DFT results

tetragonal Sr2AgAu7 (#115) | r2SCAN | average volume per atom: 23 Å^3/atom